Task: estimate the DFT (PBEsol) result for orthorhombic Ti$_{12}$Al$_{7}$Si$_{17}$ (Amm2).
Answer: modulus of elasticity in shear 105 GPa and tensile modulus 249 GPa

Task: estimate the SOGGA result for hexagonal MgW$_{4}$AlC$_{2}$ (P$\bar{6}$m2).
Answer: ΔE$_{f}$ 0.06 eV per atom

Task: estimate the r2SCAN meta-GGA result for Ti9In2Ga (P4/mmm).
Answer: position of the reflectivity dip 480 nm and reflectance R(λ$_{dip}$) 47 %

Q: What does r2SCAN meta-GGA give for monoclinic Y$_{2}$Co$_{2}$Ga$_{3}$ (C2/m)?
A: The resistivity–mean free path product along the worst axis is 28.0 ×10⁻¹⁶ Ω m².

Q: What does r2SCAN meta-GGA give for trigonal CaAlSiH (P3m1)?
A: The ΔE$_{f}$ is -0.47 eV per atom.

Task: estimate the r2SCAN meta-GGA result for BaSrSn (Pnma).
Answer: rms displacement of Sn along the a axis at 298 K 0.181 angstrom, rms vibrational amplitude of Sn in the b direction at 298 K 0.135 angstrom and u$_{rms}$,∥c(Sn, 298 K) 0.129 angstrom

Task: estimate the r2SCAN with HSE06 band edges result for a substitutional aluminum impurity at the silicon site (Al$_\text{Si}$) in orthorhombic BaSi$_{2}$O$_{5}$ (Pnma) (in the growth that favours it most).
Answer: defect formation energy E^f for a mid-gap Fermi level 0.59 eV

Task: estimate the r2SCAN+U, at 0 K, by one route result for rhombohedral Mg$_{2}$Zn$_{3}$Ti$_{5}$O$_{15}$ (R$\bar{3}$).
Answer: spontaneous polarization P$_{s}$ 0 μC cm⁻²

Task: estimate the r2SCAN+rVV10 result for rhombohedral RbInAl$_{2}$Cl$_{8}$ (R$\bar{3}$).
Answer: V/N 28.8 Å³/atom

Task: estimate the MACE-MPA-0 (machine-learned potential) result for monoclinic Sc$_{3}$Bi$_{2}$Te (C2/c).
Answer: V/N 26.8 Å³/atom

Q: What does r2SCAN+rVV10 with HSE06 band edges give for Co on Sb's site in CaAgSbTe3 (P21/m) (remark: further charges may be stable)?
A: The number of unpaired electrons (q = -1) is 3 and the number of unpaired electrons (q = -2) is 2.

Task: estimate the r2SCAN+rVV10 result for In3GaBi2 (Pmc21).
Answer: small-sphere absorption in water over the 400–700 nm range 8.1 μm²/μm³ and small-sphere absorption in water over the 700–1350 nm range 2.0 μm²/μm³